DFT results

Hf2ZrSiC4 (P3m1, trigonal), P3m1 order with 10% unlike pairs / hybrid DFT (HSE06) / relative energy taking the P3m1 atomic ordering with 20% unlike-species pairs as zero: 0.205 meV atom⁻¹